First-principles data

Task: estimate the GGA-PBE result for zinc blende GaN.
Answer: unit cell volume (Z = 4) 94.08 Å³

Task: estimate the r2SCAN+rVV10 result for CrK₂O₂ (P3̄m1, no. 164).
Answer: unit cell volume 93.26 Å³, number of atoms in the cell 5 and volume per atom 18.65 Å³

Task: estimate the r²SCAN result for Ba2Nb5O9 (P4/mmm).
Answer: conventional cell volume 213.9 Å³, number of atoms in the cell 16 and volume per atom 13.37 Å³

Q: What does EAM (force field) give for hcp Mg (P6₃/mmc, no. 194)?
A: The cell volume V is 46.19 Å³ and the number of atoms in the cell is 2.

Q: What does r²SCAN give for AsCe₂N (R3̄m, no. 166)?
A: The unit cell volume (hexagonal axes, 12 atoms) is 246.3 Å³ and the volume per atom is 20.53 Å³.

Task: estimate the r²SCAN result for AlB₃Ga₂N₂P₄ (Cm, no. 8).
Answer: cell volume V (24 atoms) 316.1 Å³ and volume per atom 13.17 Å³

Q: What does r²SCAN give for GeNb₂Ta₃ (Cmmm, no. 65)?
A: The volume of the unit cell (Z = 2) is 209.6 Å³.

Task: estimate the r²SCAN result for Fe₃Mn₆O₁₆Si₃ (C2, no. 5).
Answer: unit cell volume (Z = 2) 583.5 Å³

Q: What does HSE give for Co₂FeGa₃ (P4/mmm, no. 123) (remark: doubtful: the cell isn't fully relaxed)?
A: The cell volume V is 77.61 Å³ and the number of formula units Z is 1.

Q: What does SCAN+rVV10 give for NaPPdS₄ (I4/mcm, no. 140)?
A: The cell volume (28 atoms) is 637.0 Å³ and the volume per atom is 22.75 Å³.

Q: What does r²SCAN give for AgAuIr₂Ti₈ (I4/mmm, no. 139)?
A: The unit cell volume (24 atoms) is 389.7 Å³.

Q: What does r2SCANh give for α-Al₂O₃?
A: The unit cell volume (hexagonal axes, 30 atoms) is 252.9 Å³.

Task: estimate the r²SCAN result for CaUF6 (P21/m).
Answer: unit cell volume 205.8 Å³, number of atoms in the cell 16 and volume per atom 12.86 Å³

Q: What does GGA-PBE give for Sb4GaVSe10 (Cm)?
A: The unit-cell volume (Z = 2) is 947.0 Å³ and the volume per atom is 29.59 Å³.

Task: estimate the r²SCAN result for MoO₄Sr (I222, no. 23).
Answer: conventional cell volume 540.0 Å³ and number of atoms in the cell 36

Q: What does r²SCAN give for Sc3Si5 (Fdd2)?
A: The unit cell volume is 1087 Å³, the number of atoms in the cell is 64 and the volume per atom is 16.99 Å³.